crystal, symmetry, case, functional, remark, result
Pb5Cu2(CO3)(SO4)3(OH)6, Pmn21, -, DFT-HSE06, -, calculated band gap 4.35 eV
tetragonal Ga4NAs2Sb, No. 121, at 0.5 GPa, DFT-HSE06, -, lowest optical phonon at the zone centre (negative if imaginary) 83.88 cm⁻¹
orthorhombic calcium gallium tin nitride Ca4GaSnN2, No. 38, -, DFT-r2SCAN, -, "electrons per atom (filled shells, Sn 5p) 3.1; band centre from the Fermi level (filled shells, Sn 5p) -2.13 eV; electrons per atom (filled shells, N 2p) 4.8; band centre from the Fermi level (filled shells, N 2p) -1.31 eV"
cubic yttrium copper oxide YCu6O8, No. 225, -, DFT-r2SCAN, -, mean Bader charge (Y) 2.26 e; mean Bader charge (Cu) 1.12 e; mean Bader charge (O) -1.12 e
tetragonal lanthanum nickel iridium arsenide La2Ni3IrAs4, No. 115, -, DFT-r2SCAN, -, calculated band gap 0.00 eV
rhombohedral thallium magnesium rhodium fluoride Tl2MgRh3F12, No. 166, -, DFT-r2SCAN, -, calculated band gap with spin-orbit coupling 0.00 eV
monoclinic Ca-Ga-Sn compound Ca4GaSn, No. 15, -, DFT-r2SCAN, -, resistivity times mean free path along worst axis 99.0 ×10⁻¹⁶ Ω m²
tetragonal thorium germanide Th2Ge (103) surface, No. 140, -, DFT-r2SCAN, -, surface energy 1.41 J/m2
"junction between Hg0.0625Mg0.9375S and Zn0.8125Mg0.1875S0.375Se0.625, pseudomorphic on GaAs(001)", -, -, HSE06 with spin–orbit coupling, -, electron barrier from the first layer into the second -0.039 eV; hole barrier from the first layer into the second -1.051 eV; calculated first layer's gap 3.809 eV; calculated second layer's gap 2.719 eV
orthorhombic cesium calcium indium antimonide Cs2CaInSb2, No. 72, Mössbauer signal from 121Sb nuclei, r2SCAN+rVV10, -, isomer shift against InSb (Sb) 0.48 mm/s; quadrupole coupling (Sb) -9.43 mm/s; field gradient Vzz (Sb) 21.5 ×10²¹ V/m²; field gradient's asymmetry (Sb) 0.95
tetragonal cerium osmium boride CeOs4B4, No. 86, -, DFT-r2SCAN, -, field gradient Vzz (B) 1.43 ×10²¹ V/m²; quadrupole coupling size (B) 1.40 MHz; highest NQR line (B) 0.726 MHz
rhombohedral barium bismuth aluminum oxide Ba6Bi2Al12O27, No. 146, -, DFT-r2SCAN, -, bulk modulus 88 GPa
BiTeO4, C2, at 300 K, DFT-r2SCAN, -, cubic forces at classical thermal displacements percent of harmonic 13; four phonon percent of heat carrying phonons scattering 16; tunnelling percent of conductivity 43
monoclinic calcium tin selenide CaSn5Se6, No. 12, -, r2SCAN with spin–orbit coupling, "The undoped crystal's own electrons and holes change the coefficient by 10 μV/K or more up to 10¹⁹ per cm³ at 600 K and up to 10¹⁹ at 900 K, and the second set's often at heavier doping and lower temperature too. Those values hang on the gap, and on giving electrons and holes the same relaxation time. r2SCAN usually makes a gap too narrow. HSE06 gives these bands a gap of 0.35 eV", "undoped Seebeck coefficient (third, 300 K) -109 μV/K; undoped Seebeck coefficient (third, 600 K) -48 μV/K; undoped Seebeck coefficient (third, 900 K) -35 μV/K"
tetragonal GeO2 (110)/SiSe2 (010) stack, -, -, r2SCAN+rVV10, -, work of separation 0.308 J/m²; shortest distance across 3.23 Å; interface dipole 0.264 eV
tetragonal Mn-Co compound MnCo, No. 123, -, DFT-r2SCAN, -, volume 11.8 Å³/atom